{"formula": "Mg- and O-doped GaSe (N_Mg = 10^18 cm⁻³, N_O = 10^16 cm⁻³, T_growth = 575 °C, anion share = 1)", "xc": "VASP (PBEsol with hybrid band edges)", "log10 hole carrier concentration (cm-3)": 14.27, "acceptor level above the valence band maximum [eV]": 0.225, "compensating charge density (log10 of the value in cm⁻³)": 17.8}